First-principles data

[HSE06 hybrid DFT] LaO₆SbSr₂ (R3̄): theoretical band gap Eg = 5.6 eV